Computed values

GeIn2Te6 [C2/c]
functional: r2SCAN + SOC
valence-band spin splitting Δ_v: 0.00 meV
linear spin-splitting coefficient for holes: 0.00 eV Å
spin splitting Δ_CB: 0.00 meV
conduction-band spin-splitting coefficient α: 0.00 eV Å

ZnSeO3 [P21/c]
functional: r2SCAN + SOC
valence-band spin splitting Δ_v: 0.00 meV
linear spin-splitting coefficient for holes: 0.00 eV Å
spin splitting Δ_CB: 0.00 meV
conduction-band spin-splitting coefficient α: 0.00 eV Å

C4Cs2N4Pt [Imma]
functional: r2SCAN + SOC
valence-band spin splitting Δ_v: 0.00 meV
linear spin-splitting coefficient for holes: 0.00 eV Å
spin splitting Δ_CB: 0.00 meV
conduction-band spin-splitting coefficient α: 0.00 eV Å

Ba3SeTe2 [P-3m1]
functional: r2SCAN + SOC
valence-band spin splitting Δ_v: 0.00 meV
linear spin-splitting coefficient for holes: 0.00 eV Å
spin splitting Δ_CB: 0.00 meV
conduction-band spin-splitting coefficient α: 0.00 eV Å